According to r2SCAN, RuOs2Ir in #38 has a unit cell volume (Z = 6) of 334.1 Å³.